{"formula": "ZnSnS2", "sg": "Pmmm", "xc": "DFT (PBEsol)", "volume of the conventional unit cell (12 atoms) [Å³]": 236.4, "volume per atom [Å³]": 19.70}
{"formula": "D019 Fe₃Ga", "xc": "DFT (r2SCAN)", "volume of the conventional unit cell [Å³]": 97.12, "number of formula units Z": 2}